Computed values

At the r2SCAN + spin-orbit coupling level, MgMnGa2 (P4/mmm) shows a magnetocrystalline anisotropy energy per unit volume of 0.050 MJ/m³ and a magnetocrystalline energy of 0.020 meV per magnetic atom.

At the r2SCAN + spin-orbit coupling level, Co2Rh (Cm) shows a magnetocrystalline anisotropy energy per unit volume of 0.53 MJ/m³, a magnetocrystalline energy of 0.060 meV per magnetic atom, an anisotropy field of 0.90 T, a hardness parameter κ of 0.55, an upper bound on (BH)_max of 441 kJ/m³ and a spin magnetization of 1.49 T.

According to r2SCAN + spin-orbit coupling, CoPd2Au (R-3m) has a magnetocrystalline anisotropy energy per unit volume of 1.87 MJ/m³, a magnetocrystalline energy of 0.69 meV per magnetic atom, an anisotropy field of 9.2 T, a hardness parameter κ of 2.99, an upper bound on (BH)_max of 52 kJ/m³ and a spin magnetization of 0.51 T.

According to r2SCAN + spin-orbit coupling, NiRh3Pt4 (C2/m) has a magnetocrystalline anisotropy energy per unit volume of 1.84 MJ/m³, a magnetocrystalline energy of 1.3 meV per magnetic atom, an anisotropy field of 15 T, a hardness parameter κ of 5.08, an upper bound on (BH)_max of 18 kJ/m³ and a spin magnetization of 0.30 T.